Simulation summary

formula & space group & case & theory & remark & result \\
\hline
NbOBr3 & P-421m & p-type transport & r²SCAN with spin–orbit coupling & - & Seebeck coefficient at 300 K (doping 1e+18 per cm³) 674 μV/K; Seebeck coefficient at 300 K (doping 1e+19 per cm³) 475 μV/K; Seebeck coefficient at 300 K (doping 1e+20 per cm³) 277 μV/K; Seebeck coefficient at 300 K (doping 1e+21 per cm³) 79 μV/K \\
ordered Hf0.75Zr0.25O2 & P-1 & mobile electrons & r²SCAN with spin–orbit coupling & - & Seebeck coefficient at 300 K (doping 1e+18 per cm³) -595 μV/K; Seebeck coefficient at 300 K (doping 1e+19 per cm³) -398 μV/K; Seebeck coefficient at 300 K (doping 1e+20 per cm³) -209 μV/K; Seebeck coefficient at 300 K (doping 1e+21 per cm³) -65 μV/K \\
double perovskite La2MgPtO6 & - & mobile electrons & HSE06 with spin–orbit coupling & - & Seebeck coefficient at 300 K (doping 1e+18 per cm³) -649 μV/K; Seebeck coefficient at 300 K (doping 1e+19 per cm³) -451 μV/K; Seebeck coefficient at 300 K (doping 1e+20 per cm³) -258 μV/K; Seebeck coefficient at 300 K (doping 1e+21 per cm³) -97 μV/K \\
AgInP2Se6 & P-31c & mobile electrons & HSE06 with spin–orbit coupling & - & Seebeck coefficient at 300 K (doping 1e+18 per cm³) -298 μV/K; Seebeck coefficient at 300 K (doping 1e+19 per cm³) -123 μV/K; Seebeck coefficient at 300 K (doping 1e+20 per cm³) -35 μV/K \\
Tl4O3 & P21/m & mobile electrons & HSE06 with spin–orbit coupling & - & Seebeck coefficient at 300 K (doping 1e+18 per cm³) -380 μV/K; Seebeck coefficient at 300 K (doping 1e+19 per cm³) -192 μV/K; Seebeck coefficient at 300 K (doping 1e+20 per cm³) -63 μV/K \\
BaMgTe2O7 & Ama2 & p-type transport & r²SCAN with spin–orbit coupling & - & Seebeck coefficient at 300 K (doping 1e+18 per cm³) 655 μV/K; Seebeck coefficient at 300 K (doping 1e+19 per cm³) 457 μV/K; Seebeck coefficient at 300 K (doping 1e+20 per cm³) 260 μV/K; Seebeck coefficient at 300 K (doping 1e+21 per cm³) 70 μV/K \\
BaAl2As2 & P21/c & electrons & HSE06 with spin–orbit coupling & - & Seebeck coefficient at 300 K (doping 1e+18 per cm³) -488 μV/K; Seebeck coefficient at 300 K (doping 1e+19 per cm³) -295 μV/K; Seebeck coefficient at 300 K (doping 1e+20 per cm³) -137 μV/K; Seebeck coefficient at 300 K (doping 1e+21 per cm³) -44 μV/K \\
MgZn3Se4 & P-43m & holes & r²SCAN with spin–orbit coupling & - & Seebeck coefficient at 300 K (doping 1e+18 per cm³) 524 μV/K; Seebeck coefficient at 300 K (doping 1e+19 per cm³) 328 μV/K; Seebeck coefficient at 300 K (doping 1e+20 per cm³) 151 μV/K; Seebeck coefficient at 300 K (doping 1e+21 per cm³) 51 μV/K \\
Ca2ZrSnO6 & R3 & mobile electrons & HSE06 with spin–orbit coupling & - & Seebeck coefficient at 300 K (doping 1e+18 per cm³) -554 μV/K; Seebeck coefficient at 300 K (doping 1e+19 per cm³) -357 μV/K; Seebeck coefficient at 300 K (doping 1e+20 per cm³) -174 μV/K; Seebeck coefficient at 300 K (doping 1e+21 per cm³) -55 μV/K \\
Zn3(BO3)(PO4) & Cm & p-type transport & HSE06 with spin–orbit coupling & - & Seebeck coefficient at 300 K (doping 1e+18 per cm³) 676 μV/K; Seebeck coefficient at 300 K (doping 1e+19 per cm³) 478 μV/K; Seebeck coefficient at 300 K (doping 1e+20 per cm³) 284 μV/K; Seebeck coefficient at 300 K (doping 1e+21 per cm³) 108 μV/K \\
TbTaO4 & P2/c & holes & HSE06 & - & Seebeck coefficient at 300 K (doping 1e+18 per cm³) 597 μV/K; Seebeck coefficient at 300 K (doping 1e+19 per cm³) 400 μV/K; Seebeck coefficient at 300 K (doping 1e+20 per cm³) 213 μV/K; Seebeck coefficient at 300 K (doping 1e+21 per cm³) 78 μV/K \\
Mg2Al2Te2S3 & P-3m1 & p-type transport & r²SCAN with spin–orbit coupling & - & Seebeck coefficient at 300 K (doping 1e+18 per cm³) 415 μV/K; Seebeck coefficient at 300 K (doping 1e+19 per cm³) 221 μV/K; Seebeck coefficient at 300 K (doping 1e+20 per cm³) 77 μV/K; Seebeck coefficient at 300 K (doping 1e+21 per cm³) 18 μV/K \\
Al2CTe & I-42d & electrons & HSE06 with spin–orbit coupling & - & Seebeck coefficient at 300 K (doping 1e+18 per cm³) -342 μV/K; Seebeck coefficient at 300 K (doping 1e+19 per cm³) -159 μV/K; Seebeck coefficient at 300 K (doping 1e+20 per cm³) -45 μV/K \\
TeF4 & P212121 & mobile electrons & r²SCAN with spin–orbit coupling & - & Seebeck coefficient at 300 K (doping 1e+18 per cm³) -611 μV/K; Seebeck coefficient at 300 K (doping 1e+19 per cm³) -415 μV/K; Seebeck coefficient at 300 K (doping 1e+20 per cm³) -233 μV/K; Seebeck coefficient at 300 K (doping 1e+21 per cm³) -93 μV/K \\
In2AlSb3 & I-4m2 & p-type transport & r²SCAN with spin–orbit coupling & The undoped crystal's own electrons and holes change the coefficient by 10 μV/K or more up to 10¹⁹ per cm³ at 900 K, and the second set's often at heavier doping and lower temperature too. Those values hang on the gap, and on giving electrons and holes the same relaxation time. r2SCAN usually makes a gap too narrow. HSE06 gives these bands a gap of 0.70 eV & Seebeck coefficient at 300 K (doping 1e+18 per cm³) 354 μV/K; Seebeck coefficient at 300 K (doping 1e+19 per cm³) 198 μV/K; Seebeck coefficient at 300 K (doping 1e+20 per cm³) 80 μV/K \\
SrIn & Fdd2 & p-type transport & HSE06 with spin–orbit coupling & - & Seebeck coefficient at 300 K (doping 1e+18 per cm³) -40 μV/K; Seebeck coefficient at 300 K (doping 1e+19 per cm³) -39 μV/K; Seebeck coefficient at 300 K (doping 1e+20 per cm³) -25 μV/K; Seebeck coefficient at 300 K (doping 1e+21 per cm³) 50 μV/K \\
PtS2 & R-3m & p-type transport & r²SCAN with spin–orbit coupling & The undoped crystal's own electrons and holes change the coefficient by 10 μV/K or more up to 10¹⁹ per cm³ at 900 K, and the second set's often at heavier doping and lower temperature too. Those values, of which some even have their sign reversed, hang on the gap, and on giving electrons and holes the same relaxation time. r2SCAN usually makes a gap too narrow. HSE06 gives these bands a gap of 1.55 eV & Seebeck coefficient at 300 K (doping 1e+18 per cm³) 692 μV/K; Seebeck coefficient at 300 K (doping 1e+19 per cm³) 494 μV/K; Seebeck coefficient at 300 K (doping 1e+20 per cm³) 295 μV/K; Seebeck coefficient at 300 K (doping 1e+21 per cm³) 93 μV/K \\
Cu2ZnSiSeS3 & Cm & mobile electrons & r²SCAN with spin–orbit coupling & - & Seebeck coefficient at 300 K (doping 1e+18 per cm³) -301 μV/K; Seebeck coefficient at 300 K (doping 1e+19 per cm³) -127 μV/K; Seebeck coefficient at 300 K (doping 1e+20 per cm³) -43 μV/K \\
CaZnGe & P63/mmc & mobile electrons & r²SCAN with spin–orbit coupling & The undoped crystal's own electrons and holes change the coefficient by 10 μV/K or more up to 10²¹ per cm³ at 300 K, up to 10²¹ at 600 K and up to 10²¹ at 900 K, and the second set's often at heavier doping and lower temperature too. Those values hang on the overlap, and on giving electrons and holes the same relaxation time. r2SCAN can close a real gap. HSE06 gives these bands no gap & Seebeck coefficient at 300 K (doping 1e+18 per cm³) -25 μV/K; Seebeck coefficient at 300 K (doping 1e+19 per cm³) -26 μV/K; Seebeck coefficient at 300 K (doping 1e+20 per cm³) -36 μV/K; Seebeck coefficient at 300 K (doping 1e+21 per cm³) -60 μV/K \\
DyCuW2O8 & P-1 & p-type transport & r²SCAN with spin–orbit coupling & The undoped crystal's own electrons and holes change the coefficient by 10 μV/K or more up to 10¹⁸ per cm³ at 900 K, and the second set's often at heavier doping and lower temperature too. Those values hang on the gap, and on giving electrons and holes the same relaxation time. r2SCAN usually makes a gap too narrow. In the DFT code and without spin-orbit coupling, HSE06 gives these bands a gap of 2.37 eV & Seebeck coefficient at 300 K (doping 1e+18 per cm³) 658 μV/K; Seebeck coefficient at 300 K (doping 1e+19 per cm³) 460 μV/K; Seebeck coefficient at 300 K (doping 1e+20 per cm³) 268 μV/K; Seebeck coefficient at 300 K (doping 1e+21 per cm³) 111 μV/K \\
ThSiSe & I4/mmm & electrons & HSE06 with spin–orbit coupling & - & Seebeck coefficient at 300 K (doping 1e+18 per cm³) 22 μV/K; Seebeck coefficient at 300 K (doping 1e+19 per cm³) 22 μV/K; Seebeck coefficient at 300 K (doping 1e+21 per cm³) -52 μV/K \\
Sr3Al2P4 & C2/c & p-type transport & HSE06 with spin–orbit coupling & - & Seebeck coefficient at 300 K (doping 1e+18 per cm³) 427 μV/K; Seebeck coefficient at 300 K (doping 1e+19 per cm³) 236 μV/K; Seebeck coefficient at 300 K (doping 1e+20 per cm³) 86 μV/K; Seebeck coefficient at 300 K (doping 1e+21 per cm³) 12 μV/K \\
SiAs4Te7 & P-3m1 & p-type transport & r²SCAN with spin–orbit coupling & The undoped crystal's own electrons and holes change the coefficient by 10 μV/K or more up to 10¹⁹ per cm³ at 300 K, up to 10²⁰ at 600 K and up to 10²⁰ at 900 K, and the second set's often at heavier doping and lower temperature too. Those values, of which some even have their sign reversed, hang on the gap, and on giving electrons and holes the same relaxation time. r2SCAN usually makes a gap too narrow. HSE06 gives these bands a gap of 0.17 eV & Seebeck coefficient at 300 K (doping 1e+19 per cm³) 214 μV/K; Seebeck coefficient at 300 K (doping 1e+20 per cm³) 148 μV/K \\
W2MoS6 & P3m1 & p-type transport & r²SCAN with spin–orbit coupling & The undoped crystal's own electrons and holes change the coefficient by 10 μV/K or more up to 10¹⁸ per cm³ at 900 K, and the second set's often at heavier doping and lower temperature too. Those values hang on the gap, and on giving electrons and holes the same relaxation time. r2SCAN usually makes a gap too narrow. HSE06 gives these bands a gap of 1.35 eV & Seebeck coefficient at 300 K (doping 1e+18 per cm³) 463 μV/K; Seebeck coefficient at 300 K (doping 1e+19 per cm³) 267 μV/K; Seebeck coefficient at 300 K (doping 1e+20 per cm³) 94 μV/K; Seebeck coefficient at 300 K (doping 1e+21 per cm³) 36 μV/K \\
yttrium aluminium monoclinic (Y4Al2O9) & - & mobile electrons & r²SCAN with spin–orbit coupling & - & Seebeck coefficient at 300 K (doping 1e+18 per cm³) -404 μV/K; Seebeck coefficient at 300 K (doping 1e+19 per cm³) -213 μV/K; Seebeck coefficient at 300 K (doping 1e+20 per cm³) -71 μV/K \\
AgIn2PSe2 & I-4m2 & p-type transport & HSE06 with spin–orbit coupling & - & Seebeck coefficient at 300 K (doping 1e+18 per cm³) 471 μV/K; Seebeck coefficient at 300 K (doping 1e+19 per cm³) 290 μV/K; Seebeck coefficient at 300 K (doping 1e+20 per cm³) 146 μV/K; Seebeck coefficient at 300 K (doping 1e+21 per cm³) 57 μV/K \\
ordered Ba0.2Ca0.8Te & C2/m & mobile electrons & r²SCAN with spin–orbit coupling & - & Seebeck coefficient at 300 K (doping 1e+18 per cm³) -485 μV/K; Seebeck coefficient at 300 K (doping 1e+19 per cm³) -291 μV/K; Seebeck coefficient at 300 K (doping 1e+20 per cm³) -120 μV/K; Seebeck coefficient at 300 K (doping 1e+21 per cm³) -28 μV/K \\
PtGeS3 & C2/m & p-type transport & r²SCAN with spin–orbit coupling & - & Seebeck coefficient at 300 K (doping 1e+18 per cm³) 525 μV/K; Seebeck coefficient at 300 K (doping 1e+19 per cm³) 328 μV/K \\
Cs3ZnCl5 & I4/mcm & p-type transport & HSE06 with spin–orbit coupling & The holes are so heavy that they may hop rather than move in bands, which the calculation assumes & Seebeck coefficient at 300 K (doping 1e+18 per cm³) 762 μV/K; Seebeck coefficient at 300 K (doping 1e+19 per cm³) 563 μV/K; Seebeck coefficient at 300 K (doping 1e+20 per cm³) 366 μV/K; Seebeck coefficient at 300 K (doping 1e+21 per cm³) 168 μV/K \\
AlPS4 & P-42c & p-type transport & r²SCAN with spin–orbit coupling & - & Seebeck coefficient at 300 K (doping 1e+18 per cm³) 554 μV/K; Seebeck coefficient at 300 K (doping 1e+19 per cm³) 359 μV/K; Seebeck coefficient at 300 K (doping 1e+20 per cm³) 187 μV/K; Seebeck coefficient at 300 K (doping 1e+21 per cm³) 87 μV/K \\
monazite-type CaSO4 & P21/c & holes & r²SCAN with spin–orbit coupling & The holes are so heavy that they may hop rather than move in bands, which the calculation assumes & Seebeck coefficient at 300 K (doping 1e+18 per cm³) 751 μV/K; Seebeck coefficient at 300 K (doping 1e+19 per cm³) 553 μV/K; Seebeck coefficient at 300 K (doping 1e+20 per cm³) 355 μV/K; Seebeck coefficient at 300 K (doping 1e+21 per cm³) 165 μV/K \\
Mg3AsN & P4/mbm & electrons & HSE06 with spin–orbit coupling & - & Seebeck coefficient at 300 K (doping 1e+18 per cm³) -462 μV/K; Seebeck coefficient at 300 K (doping 1e+19 per cm³) -272 μV/K; Seebeck coefficient at 300 K (doping 1e+20 per cm³) -118 μV/K; Seebeck coefficient at 300 K (doping 1e+21 per cm³) -34 μV/K \\